{"formula": "Ni4Sc3As4", "sg": "Immm", "xc": "r²SCAN", "remark": "metallic, and in good metals electrons carry most of the heat", "B/G": 1.91, "compressional wave velocity [km/s]": 5.89, "transverse elastic wave velocity v_t [km/s]": 3.27, "Debye velocity [km/s]": 3.65, "Debye temp. [K]": 442, "minimum lattice thermal conductivity [W/m·K]": 1.1}
{"formula": "Ga5FeHf", "sg": "P4/mmm", "xc": "r²SCAN", "remark": "metallic, and in good metals electrons carry most of the heat", "B/G": 1.88, "compressional wave velocity [km/s]": 4.62, "transverse elastic wave velocity v_t [km/s]": 2.58, "Debye velocity [km/s]": 2.87, "Debye temp. [K]": 339, "minimum lattice thermal conductivity [W/m·K]": 0.86}
{"formula": "RhZn2Ge", "sg": "P63/mmc", "xc": "r²SCAN", "remark": "metallic, and in good metals electrons carry most of the heat", "B/G": 2.53, "compressional wave velocity [km/s]": 5.01, "transverse elastic wave velocity v_t [km/s]": 2.55, "Debye velocity [km/s]": 2.86, "Debye temp. [K]": 344, "minimum lattice thermal conductivity [W/m·K]": 0.92}
{"formula": "Ba2PN3", "sg": "P-1", "xc": "r²SCAN", "B/G": 2.44, "compressional wave velocity [km/s]": 4.73, "transverse elastic wave velocity v_t [km/s]": 2.43, "Debye velocity [km/s]": 2.73, "Debye temp. [K]": 314, "minimum lattice thermal conductivity [W/m·K]": 0.80}